According to PET-OMAD-S (machine-learned potential), Ag (R$\bar{3}$m) has a conventional cell volume (hexagonal axes) of 149.6 Å³ and a number of atoms in the cell of 9.